Calculations on Cu₄NiCo₃ [Fmm2] with PBEsol+DMFT yield an electronic heat capacity coefficient γ of 170.16 mJ/(mol K²). Calculations on FeIrCaP₂ [I4̄m2] with PBEsol+DMFT yield an electronic heat capacity coefficient γ of 5.755 mJ/(mol K²).